DFT results

compound	space group	system	method	result
beta-Si3N4	P63/m	C on Si's site next to Hf on Si's site	DFT (r2SCAN)	binding energy (positive if they attract) (C_Si(+1) + Hf_Si(0) → C_Si–Hf_Si(+1)) 1.02 eV; binding energy (positive if they attract) (C_Si(0) + Hf_Si(0) → C_Si–Hf_Si(0)) 0.81 eV; binding energy (positive if they attract) (C_Si(-1) + Hf_Si(0) → C_Si–Hf_Si(-1)) 1.53 eV; binding energy (positive if they attract) (C_Si(-2) + Hf_Si(0) → C_Si–Hf_Si(-2)) 1.88 eV; binding energy (positive if they attract) (C_Si(-2) + Hf_Si(-1) → C_Si–Hf_Si(-3)) 1.96 eV
elemental gallium	R-3m, No. 166	-	r2SCAN+SOC	density of states within about 0.2 eV of the Fermi level 0.400 states/eV per atom
Sc9Mg3O2	P-3m1	-	DFT (r2SCAN)	field gradient Vzz (O) 0.02 ×10²¹ V/m²
AlReSc2(311)	Fm-3m, No. 225	-	DFT (r2SCAN)	work function 3.67 eV
AlNaP2S6	Fdd2, No. 43	-	DFT (r2SCAN)	electron mass (along c) 0.38 m_e; electron mass (along a) 2.2 m_e; electron mass (along b) 3.2 m_e
Co8ZrYB2	Cmmm, No. 65	-	DFT (r2SCAN)	electrons per atom (filled shells, Y 4d) 2.3; band centre from the Fermi level (filled shells, Y 4d) -2.72 eV; electrons per atom (filled shells, Zr 4d) 3.0; band centre from the Fermi level (filled shells, Zr 4d) -2.69 eV; electrons per atom (filled shells, Co 3d) 7.8; band centre from the Fermi level (filled shells, Co 3d) -2.57 eV
K4Eu2UGe4O16	P-1	151Eu Mössbauer spectrum	DFT (r2SCAN)	isomer shift against EuF3 (Eu) 1.6 mm/s
RhAuAg4	Pmmm	-	DFT (r2SCAN)	lowest optical phonon at the zone centre (negative if imaginary) 43.11 cm⁻¹